| Formula | Space group | Theory | Result |
|---|---|---|---|
| C₃₄H₄₂Cl₂N₂ | P1̄, #2 | r²SCAN+rVV10 | elastic constant (C44) 7.2 GPa; elastic constant (C55) 4.3 GPa; elastic constant (C66) 6.8 GPa; elastic constant (C14) 1.3 GPa; elastic constant (C15) 2.3 GPa; elastic constant (C16) 0.4 GPa |
| Mg-Pd-Ga compound Mg₂PdGa | P6₃/mmc, #194 | DFT (r2SCAN) | elastic constant (C11) 160 GPa; elastic constant (C12) 78.6 GPa; elastic constant (C13) 41.3 GPa; elastic constant (C33) 109 GPa; elastic constant (C44) 45.9 GPa |
| Cr-Ni-Rh-Pt compound CrNiRhPt | Pmmm, #47 | DFT (r2SCAN) | elastic constant (C44) 134 GPa; elastic constant (C55) 155 GPa; elastic constant (C66) 144 GPa |
| La3GaO6 | Cmc21 | DFT (r2SCAN) | elastic constant (C11) 193 GPa; elastic constant (C12) 75.3 GPa; elastic constant (C13) 90.2 GPa; elastic constant (C22) 191 GPa; elastic constant (C23) 91.5 GPa; elastic constant (C33) 230 GPa |
| SrZn2MnF8 | I-4 | r²SCAN+U | elastic constant (C16) 10.9 GPa |
| C₁₆H₂₀Mo₆N₆O₂₂Zn | P1̄, #2 | r²SCAN+rVV10 | elastic constant (C24) -21.3 GPa; elastic constant (C25) 8.9 GPa; elastic constant (C26) -10.8 GPa; elastic constant (C34) -20.2 GPa; elastic constant (C35) 2.3 GPa; elastic constant (C36) -8.9 GPa |
| C8H18Cu3N12O6S2 | P-1 | r²SCAN+rVV10 | elastic constant (C11) 27.2 GPa; elastic constant (C12) 7.1 GPa; elastic constant (C13) 10.3 GPa; elastic constant (C22) 34.2 GPa; elastic constant (C23) 5.4 GPa; elastic constant (C33) 28.6 GPa |
| V₄OF₁₁ | P1, #1 | r²SCAN+U | elastic constant (C44) 24.6 GPa; elastic constant (C55) 25.6 GPa; elastic constant (C66) 86.2 GPa; elastic constant (C14) -9.0 GPa; elastic constant (C15) -0.9 GPa; elastic constant (C16) -0.1 GPa |
| barium iron hafnium oxide Ba₂FeHfO₆ | Fm3̄m, #225 | r²SCAN+U | elastic constant (C11) 212 GPa; elastic constant (C12) 123 GPa; elastic constant (C44) 104 GPa |
| BaDyFe2O5 | Pmma | r²SCAN+U | elastic constant (C44) 46.5 GPa; elastic constant (C55) 44.0 GPa; elastic constant (C66) 117 GPa |
| Pt-Zn-Al compound Pt₄Zn₃Al | I4/mmm, #139 | DFT (r2SCAN) | elastic constant (C11) 292 GPa; elastic constant (C12) 164 GPa; elastic constant (C13) 157 GPa; elastic constant (C33) 264 GPa; elastic constant (C44) 84.4 GPa; elastic constant (C66) 126 GPa |
| bismuth indium telluride Bi₃InTe₆ | R3m, #160 | r²SCAN+rVV10 and r²SCAN | elastic constant (C11) 58.5 GPa; elastic constant (C12) 32.2 GPa; elastic constant (C13) 18.7 GPa; elastic constant (C33) 32.4 GPa; elastic constant (C44) 7.0 GPa; elastic constant (C14) -2.8 GPa |
| scandium manganese carbide Sc₃MnC₄ | Immm, #71 | DFT (r2SCAN) | elastic constant (C11) 299 GPa; elastic constant (C12) 75.0 GPa; elastic constant (C13) 86.6 GPa; elastic constant (C22) 402 GPa; elastic constant (C23) 56.4 GPa; elastic constant (C33) 373 GPa |
| Ce-Ni compound CeNi₂ | Fd3̄m, #227 | DFT (r2SCAN) | elastic constant (C11) 183 GPa; elastic constant (C12) 110 GPa; elastic constant (C44) 50.1 GPa |
| ruthenium germanide RuGe | Pnma, #62 | DFT (r2SCAN) | elastic constant (C11) 333 GPa; elastic constant (C12) 169 GPa; elastic constant (C13) 180 GPa; elastic constant (C22) 245 GPa; elastic constant (C23) 115 GPa; elastic constant (C33) 353 GPa |
| YPtAl4 | Cmcm | DFT (r2SCAN) | elastic constant (C11) 186 GPa; elastic constant (C12) 51.9 GPa; elastic constant (C13) 84.7 GPa; elastic constant (C22) 213 GPa; elastic constant (C23) 59.0 GPa; elastic constant (C33) 144 GPa |
| Sr-Cu-Ga-Al compound Sr₂CuGa₃Al₄ | P4̄m2, #115 | DFT (r2SCAN) | elastic constant (C11) 107 GPa; elastic constant (C13) 41.8 GPa; elastic constant (C33) 116 GPa; elastic constant (C66) 38.5 GPa |
| calcium hafnium vanadium oxide CaHfV₂O₈ | I4̄m2, #119 | DFT (r2SCAN) | elastic constant (C11) 273 GPa; elastic constant (C12) 55.8 GPa; elastic constant (C13) 94.0 GPa; elastic constant (C33) 357 GPa; elastic constant (C44) 49.4 GPa; elastic constant (C66) 23.7 GPa |
| Tl2MoO4 | C2 | DFT (r2SCAN) | elastic constant (C46) -1.9 GPa |
| Li4Zn(PO4)2 | P21/c | DFT (r2SCAN) | elastic constant (C44) 36.9 GPa; elastic constant (C55) 35.3 GPa; elastic constant (C66) 39.0 GPa; elastic constant (C15) 8.2 GPa; elastic constant (C25) -9.3 GPa; elastic constant (C35) -0.2 GPa |
| calcium niobium molybdenum oxide Ca₂NbMoO₆ | P2₁/c, #14 | r²SCAN+U | elastic constant (C11) 265 GPa; elastic constant (C12) 149 GPa; elastic constant (C13) 91.9 GPa; elastic constant (C22) 299 GPa; elastic constant (C23) 93.8 GPa; elastic constant (C33) 322 GPa |
| Sc-Zr-Ir compound Sc₂ZrIr | Cmcm, #63 | DFT (r2SCAN) | elastic constant (C44) 11.0 GPa; elastic constant (C55) 48.5 GPa; elastic constant (C66) 46.9 GPa |
| AuAsO2 | C2 | r²SCAN+rVV10 | elastic constant (C11) 156 GPa; elastic constant (C12) 42.4 GPa; elastic constant (C13) 34.7 GPa; elastic constant (C22) 44.4 GPa; elastic constant (C23) 24.6 GPa; elastic constant (C33) 50.2 GPa |
| Y2RhIrIn4 | Amm2 | DFT (r2SCAN) | elastic constant (C44) 25.1 GPa; elastic constant (C55) 47.2 GPa; elastic constant (C66) 73.7 GPa |
| C₈H₁₄O₈ | P1̄, #2 | r²SCAN+rVV10 | elastic constant (C11) 37.5 GPa; elastic constant (C12) 12.4 GPa; elastic constant (C13) 7.6 GPa; elastic constant (C22) 37.4 GPa; elastic constant (C23) 11.7 GPa; elastic constant (C33) 25.6 GPa |
| TiV2Pt | Ama2 | DFT (r2SCAN) | elastic constant (C44) 111 GPa; elastic constant (C55) 97.3 GPa; elastic constant (C66) 95.7 GPa |
| ScMgPd4In2 | R-3m | DFT (r2SCAN) | elastic constant (C11) 197 GPa; elastic constant (C12) 95.9 GPa; elastic constant (C13) 81.8 GPa; elastic constant (C33) 218 GPa; elastic constant (C44) 33.6 GPa; elastic constant (C14) -19.2 GPa |
| SrNF | C2/m | DFT (r2SCAN) | elastic constant (C46) 3.9 GPa |
| lanthanum cobalt aluminum carbide La₂Co₂Al₂C | C2/m, #12 | DFT (r2SCAN) | elastic constant (C44) 42.3 GPa; elastic constant (C55) 26.1 GPa; elastic constant (C66) 39.3 GPa; elastic constant (C15) -6.0 GPa; elastic constant (C25) 0.1 GPa; elastic constant (C35) -20.1 GPa |
| Mn-Ir compound MnIr₅ | Cmmm, #65 | DFT (r2SCAN) | elastic constant (C44) 228 GPa; elastic constant (C55) 239 GPa; elastic constant (C66) 228 GPa |
| C₈H₇N₃O₄ | P1̄, #2 | r²SCAN+rVV10 | elastic constant (C11) 24.7 GPa; elastic constant (C12) 18.1 GPa; elastic constant (C13) 19.8 GPa; elastic constant (C22) 27.1 GPa; elastic constant (C23) 17.2 GPa; elastic constant (C33) 47.8 GPa |
| Pd-Sn-Bi compound Pd₈SnBi₂ | C2/m, #12 | DFT (r2SCAN) | elastic constant (C46) -4.3 GPa |